{"compound": "wurtzite ZnSe", "system": "In-on-Zn substitution", "measured": "ZnSe (F-43m): defect level below the conduction band = 28.9 meV, or 0.0289 eV (for In, donor, Zn site), defect level below the conduction band = 28.2 meV (for In, donor, Zn site)", "method": "HSE", "remark": "further charges may be stable", "transition level above valence band (+1/0) [eV]": 2.43, "transition level below conduction band (+1/0) [eV]": 0.02}